Calculated properties

crystal	space group	case	functional	remark	magnetic moment [μB per atom]
VCo5	Cmmm	-	r2SCAN	doubtful	1.1
LaPd2In	P63/mmc	-	r2SCAN	-	0.0
RbCrPuO6	P21	-	r²SCAN+U	-	0.0
TbMnSb2	P4/nmm	-1.2% biaxial strain in the (001) plane	r2SCAN	-	1.6
ZrMn6GaSi5	P-6m2	-	r2SCAN	-	1.0
Li3CrF6	R3	-	r²SCAN+U	the magnetic order is undecided	0.3
Sc2NbO5	P-1	-	r2SCAN	-	0.0
CeNiRhAs2	P4/nmm	-	r2SCAN	-	0.0